r2SCAN run on Li3MnPtO6 (C2) finished: atomization energy per atom with SOC = 4.40 eV atom⁻¹